DFT results

crystal	symmetry	theory	result
Sr$_4$Zr$_3$TiO$_{12}$	P$\bar{1}$, no. 2	DFT (r2SCAN)	cell volume (20 atoms) 268.0 Å³
Pd$_3$Se$_2$	R32, no. 155	hybrid DFT (HSE06)	unit-cell volume (hexagonal axes, Z = 3) 281.7 Å³